Sr2ZnMnO2S2 in P3m1; DFT-r2SCAN; elastic constant (C11): 114 GPa; elastic constant (C12): 52.5 GPa; elastic constant (C13): 48.1 GPa; elastic constant (C33): 90.4 GPa; elastic constant (C44): 35.8 GPa; elastic constant (C14): -0.5 GPa
arsenic-tellurium-selenium glass (57 at.% As, 38.7 at.% Te and 4.3 at.% Se); a learned potential; density: 5.149 g/cm³; number density: 32.478 atoms/nm³; mean coordination: 2.661
FeCoAs (10-10) surface in P-62m, terminated by Fe over As; DFT-r2SCAN; moment within spheres of topmost atoms (Fe): 2.88 μB
C-type Lu2Si2O7, silicon self-interstitial; DFT-HSE06; transition level above valence band (+4/+2): 2.85 eV; transition level below conduction band (+4/+2): 3.69 eV; transition level above valence band (+2/+1): 4.06 eV; transition level below conduction band (+2/+1): 2.48 eV; transition level above valence band (+1/0): 4.50 eV; transition level below conduction band (+1/0): 2.04 eV
V2Ru5Ir in Amm2; DFT-r2SCAN; site moments (Ir): -0.09 μB
AuZn2Sn4 in R-3m; DFT-r2SCAN; unscreened plasma energy of free electrons: 5.45 eV; least unscreened plasma energy over polarisations: 4.93 eV; lowest plasmon: 13.04 eV; plasmonic quality −ε1/ε2 at 633 nm: 1.1; sunlight absorbed by an opaque piece: 21 %; daylight through a 10 nm film: 17 %
Y4Sc2Zn3C3 in C2/c; DFT-r2SCAN; field gradient Vzz (Sc): 1.13 ×10²¹ V/m²; field gradient's asymmetry (Sc): 0.40; quadrupole coupling size (Sc): 6.03 MHz; highest NQR line (Sc): 1.27 MHz
NbS4 in C2/c, hydrogen at an interstitial site; r2SCAN+rVV10 with HSE06 band edges; transition level above valence band (0/-1): 0.24 eV; transition level below conduction band (0/-1): 1.37 eV
Ti5Ga2Si2 in Cmce; DFT-r2SCAN (remark: elastically unstable); elastic constant (C44): 56.2 GPa; elastic constant (C55): 56.7 GPa; elastic constant (C66): -66.4 GPa
Ba5Ta4O15 in P-3m1, N on O's site, site 3e at 0.5 0 0; r2SCAN with HSE06 band edges; zero phonon line (electron capture at charge 0): 2.94 eV; relaxation energy (electron capture at charge 0): 1.20 eV; mean phonon energy (electron capture at charge 0): 52 meV; lower bound on the Huang Rhys factor (electron capture at charge 0): 22.9; emission peak if radiative (electron capture at charge 0): 1.74 eV
Ba4Si2SeS7 in P1; DFT-PBEsol; volume: 26.5 Å³/atom
Lu3NiRhIn4 in P-6; Meep, on r2SCAN+rVV10; wire grid's extinction ratio at 193 nm: 14.5 dB; wire grid's transmittance at 193 nm: 28 %